Computed values

Crystal & Symmetry & Functional & Bulk modulus B$_{0}$ [GPa] \\
\hline
Sr6NiAu2 & R-3 & r²SCAN & 17 \\
BaNiSi$_2$O$_6$ & I4/mmm & GGA-PBEsol & 86 \\